First-principles data

| Crystal | Symmetry | Functional | Calculated band gap Eg [eV] |
|---|---|---|---|
| monoclinic Sr₂GeAs₂ | P2₁/c | r2SCAN+rVV10 | 0.71 |
| tetragonal LaGdO₂Cl₂ | P4mm | DFT (r2SCAN) | 4.54 |